CsNi₂P₂ [I4/mmm, no. 139]
functional: r2SCAN with the coupling to phonons
electronic specific heat coefficient γ calculated with r2SCAN: 7.60 mJ/(mol K²)